Calculated properties

LaGe2NbO8 in I-4m2 by MACE-MPA-0 (machine-learned potential) → cell volume (Z = 2) 314.5 Å³
Co2Ni3Al3 in Amm2 by DFT (PBEsol) → cell volume (Z = 2) 179.6 Å³
NaCl-type gallium arsenide by DFT-LDA → cell volume (Z = 4) 146.6 Å³
MgMnSe2 in P-4m2 by DFT (PBE) → cell volume (Z = 1) 103.1 Å³
YFeC2 in Amm2 by r2SCAN meta-GGA → cell volume (8 atoms) 99.60 Å³, volume per atom 12.45 Å³
SrCu2GeS4 in P3_221 by r2SCAN meta-GGA → cell volume 496.3 Å³, number of formula units Z 3, volume per atom 20.68 Å³
Ta3Ir4Al in P4/mmm by r2SCAN meta-GGA → cell volume 122.3 Å³, number of formula units Z 1
In2SeS in P-6m2 by PBE+D3(BJ) → cell volume 223.3 Å³, number of formula units Z 2, volume per atom 27.91 Å³
Rb2ZrF6 in P-3m1 by rev-vdW-DF2 → cell volume (Z = 1) 156.1 Å³
MgCdTe2 in P-4m2 by PET-MAD-S 1.6 (machine-learned potential) → cell volume 137.6 Å³, number of atoms in the cell 4
MgRh2Al in P4/mmm by DFT-LDA → cell volume (4 atoms) 54.13 Å³
Ta3W2Ru in P4/mmm by SOGGA11 → cell volume 100.9 Å³, number of formula units Z 1